Simulation summary

ScTiCu4(001) surface in P4/mmm, outermost layer Cu, subsurface Cu and Ti by DFT (r2SCAN) => work function 3.7 eV
PtGeIrAsS2 in Pca21 by an optimally tuned hybrid with spin-orbit coupling => calculated band-gap energy 1.8 eV